formula; space group; functional; remark; result
Al2CuAgSe4; I-42m; HSE06 + spin-orbit coupling; -; "undoped conductivity over relaxation time (a, 900 K) 0.00016 ×10¹⁸ per Ω m s; undoped conductivity over relaxation time (c, 900 K) 0.00012 ×10¹⁸ per Ω m s"
InCuGeSe4; I-4; r²SCAN + spin-orbit coupling; The undoped crystal's own electrons and holes change the coefficient by 10 μV/K or more up to 10¹⁸ per cm³ at 900 K, and the second set's often at heavier doping and lower temperature too. Those values hang on the gap, and on giving electrons and holes the same relaxation time. r2SCAN usually makes a gap too narrow. HSE06 gives these bands a gap of 1.64 eV; "undoped conductivity over relaxation time (600 K) 0.00024 ×10¹⁸ per Ω m s; undoped conductivity over relaxation time (900 K) 0.013 ×10¹⁸ per Ω m s"
WCaON2; P1; HSE06 + spin-orbit coupling; -; undoped conductivity over relaxation time (900 K) 0.00044 ×10¹⁸ per Ω m s
InMgCuTe3; Cm; HSE06 + spin-orbit coupling; -; "undoped conductivity over relaxation time (600 K) 1.7e-05 ×10¹⁸ per Ω m s; undoped conductivity over relaxation time (900 K) 0.0020 ×10¹⁸ per Ω m s"